- RbPbCo2Br8 (R-3): DFT-HSE06 theoretical band gap 0.21 eV
- stibioclaudetite (SbAsO3), oxygen 1s core state, reference: IrO2, in space group 136: DFT-r2SCAN binding energy relative to the valence band maximum 529.00 eV, chemical shift of the core level -1.00 eV, initial-state shift -2.45 eV, core-hole screening contribution to the binding energy shift 1.44 eV
- Mg2Co2P (P4/mbm): DFT-r2SCAN Co NQCC (absolute value) 25.8 MHz, highest zero-field quadrupole resonance frequency of the Co nuclei 5.41 MHz, V_zz at the P nucleus 6.63 ×10²¹ V/m², phosphorus electric field gradient (EFG) asymmetry parameter 0.00
- BaPb2Te3 (P-3m1), +0.5% biaxial strain in the (0001) plane: DFT-PBEsol electron effective mass m* 0.17 m_e
- CaPdZn2 (Pnma): DFT-r2SCAN V_zz at the Ca nucleus 2.18 ×10²¹ V/m², calcium electric field gradient (EFG) asymmetry parameter 0.88, Ca NQCC (absolute value) 2.15 MHz, highest zero-field quadrupole resonance frequency of the Ca nuclei 0.422 MHz, V_zz at the Pd nucleus 10.7 ×10²¹ V/m², palladium electric field gradient (EFG) asymmetry parameter 0.26
- cubic Ir(100) grown on cubic MnSe(100): r2SCAN+rVV10 shortest interatomic distance across the interface 2.65 Å, potential step due to the interface dipole 2.01 eV
- TaNbS2Se2 (P3m1): rVV10 formation enthalpy -0.96 eV atom⁻¹
- BaAg2O2 (I41/amd): a model fitted to full electron-phonon transport (PBEsol, on bands fitted to HSE06's, with spin-orbit coupling) peak directionally averaged thermoelectric power factor for holes, predicted by a model fit to full matrix elements 2.3 μW/(cm K²)
- NiFeHTeO6 (P1): r2SCAN+U elastic shear modulus 72 GPa, E-modulus 185 GPa
- Bi2MgO5 (P21/c): DFT-r2SCAN average QTAIM atomic volume of Bi 17.1 Å^3, average QTAIM atomic volume of Mg 5.0 Å^3, average QTAIM atomic volume of O 15.6 Å^3
- CsAgCl3 (I4/mmm): r2SCAN+rVV10 ρ 4.29 g/cm³
- Rb3Ag2CeF9 (P-3m1): DFT-r2SCAN hull distance 82 meV atom⁻¹, cohesive energy of the solid 4.13 eV atom⁻¹, ρ 4.42 g/cm³
- Sr2TaN3 (Cmcm): DFT-r2SCAN V_zz at the Sr nucleus -5.85 ×10²¹ V/m², strontium electric field gradient (EFG) asymmetry parameter 0.08, Sr NQCC (absolute value) 43.1 MHz, highest zero-field quadrupole resonance frequency of the Sr nuclei 7.18 MHz, V_zz at the Ta nucleus 17.4 ×10²¹ V/m², tantalum electric field gradient (EFG) asymmetry parameter 0.34
- SrYS2 (P4/mmm): DFT-r2SCAN ε_1 at 633 nm -0.90, Im(ε) at 633 nm 1.3
- La4Pd3Au5 (Pm): DFT-r2SCAN B_0 84 GPa
- In3Se2S2 (C2/m): r2SCAN+rVV10 elastic stiffness constant C44 22.6 GPa, elastic stiffness constant C55 21.3 GPa, elastic stiffness constant C66 17.6 GPa, elastic stiffness constant C15 4.2 GPa, elastic stiffness constant C25 4.7 GPa, elastic stiffness constant C35 1.6 GPa
- Sc3As2Te (I4/mmm): DFT-r2SCAN volume 22.1 Å3/atom
- RhSi/Si(100) metal-semiconductor junction, with interfacial C: r2SCAN with HSE06 band edges (remark: this method failed its lab check) Schottky barrier height for electrons 0.73 eV, Schottky barrier height for holes 0.39 eV
- Ag2Au4Sn (Cmmm): DFT-r2SCAN N(E_F) including spin-orbit coupling 0.37 per eV per atom
- Ni2ZrSn (Fm-3m): r2SCANh T_Debye 350 K [expt.: Debye temperature 318 K (Heusler)]
- Ba8RhAu2In (P2/m): DFT-r2SCAN N(E_F) including spin-orbit coupling 0.85 per eV per atom
- Hf3NiAl3Si2 (P-62m): DFT-r2SCAN L* 78, CIELAB a* 0.00, CIELAB b* 3, CIELAB chroma C* 3
- Sc3NiC4 (Immm): DFT-r2SCAN formation enthalpy -0.54 eV atom⁻¹
- Ga3Al2PAs4 (P1), neutral aluminum vacancy (next to 4 As), 30-atom cell: N12-SX (remark: doubtful: a hybrid seldom loses a moment, so this one has probably kept a false state from its start) theoretical largest energy gap near the Fermi level 1.620 eV, theoretical E_gap (HOMO-LUMO) 0.000 eV, total spin moment per cell 0.000 Bohr magnetons, largest single-site spin moment (m_max) 0.000 Bohr magnetons
- V8O (P42/mnm), temperature: 300, mass of: O, mass: 100.0: Boltzmann equation in the hybrid HSE06, with O's mass set to 100 (remark: without scattering by electrons; metallic, and in good metals electrons carry most of the heat; the lattice part leaves out scattering by electrons, so may be too high) average κ_L at room temperature (HSE06 BTE, one element's mass modified) 20.32 W/(m·K), maximum directional κ_lat at room temperature from the phonon BTE with HSE06 force constants and an artificial mass for one element 31.17 W/(m·K), lowest directional κ_L at room temperature from the HSE06 phonon Boltzmann transport equation with one element's mass modified 14.90 W/(m·K), lattice thermal conductivity anisotropy ratio κ_max/κ_min at room temperature (BTE, HSE06, one element's mass changed) 2.09, average isotopically pure lattice thermal conductivity at room temperature (BTE, HSE06, atomic mass of one element changed) 20.36 W/(m·K), κ_lat(300 K) along the a axis from the BTE with HSE06 force constants and mass substitution on one element 14.90 W/(m·K)
- MnCrSb2O8 (Cmmm): r2SCAN+U elastic stiffness constant C44 91.5 GPa, elastic stiffness constant C55 85.0 GPa, elastic stiffness constant C66 39.0 GPa
- Cd0.9375Mg0.0625S0.5625Te0.4375/InAs on InAs(110): HSE06+SOC (remark: this method failed a lab check: barrier for electrons) conduction band offset ΔE_c (positive if lower in the first layer) -0.564 eV
- Rb3Sb2Br9 (P-3m1), conduction-band electrons: r2SCAN+SOC S at carrier concentration 1e+18 cm⁻³ and T = 900 K -672 μV K⁻¹, S at carrier concentration 1e+19 cm⁻³ and T = 900 K -474 μV K⁻¹, S at carrier concentration 1e+20 cm⁻³ and T = 900 K -276 μV K⁻¹, S at carrier concentration 1e+21 cm⁻³ and T = 900 K -80 μV K⁻¹
- Y2Pd (I4/mmm): DFT-r2SCAN L* 77, CIELAB a* 2, CIELAB b* 6, CIELAB chroma C* 6
- Al3Ga (Pm-3m): PET-OMAD-S (machine-learned potential) (remark: without LO-TO splitting) ω_max(Γ) 280 cm-1
- FePdNi (I4mm): PET-OMat-S (machine-learned potential) shear modulus (VRH average) 68.51 GPa, E_VRH 178.9 GPa, elastic constant C11 262.2 GPa, elastic constant C12 66.60 GPa, elastic constant C13 128.5 GPa, elastic constant C33 210.4 GPa
- HoNiO3 (Pnma): r2SCAN+U density of states at the Fermi level 0.13 per eV per atom